r2SCAN meta-GGA run on AgMnTiS4 in Imma finished: net magnetic moment μ = 0.57 Bohr magnetons per atom
r2SCAN meta-GGA run on GaS2H in Pna21, No. 33 finished: energy above hull (E_hull) = 8 meV per atom, crystal binding energy relative to isolated atoms = 3.33 eV/atom, mass density = 2.86 g/cm3
r2SCAN with HSE06 band edges run on MgSrGe in Pnma, No. 62, vacancy on the strontium sublattice, defect formation energy minimized over growth conditions finished: energy of formation for net charge 0 with the electron chemical potential at the VBM = 1.50 eV, energy of formation for net charge -1 with the electron chemical potential at the VBM = 1.51 eV, energy of formation for net charge -2 with the electron chemical potential at the VBM = 1.54 eV
HSE06 with spin–orbit coupling run on Re2SbO6 in C2/c, No. 15 finished: σ/τ (undoped, 300 K) = 120 ×10¹⁸ per Ω m s, σ/τ (undoped, 600 K) = 110 ×10¹⁸ per Ω m s, σ/τ (undoped, 900 K) = 110 ×10¹⁸ per Ω m s